Q: What does r2SCAN give for Ba₄Ti₃TaO₁₂ (P4/mmm) (plane: (0 0 1), along: 1 0 0)?
A: The (001)[100] ideal shear strength is 30.5 GPa and the shear strain corresponding to the ideal shear strength is 30 %.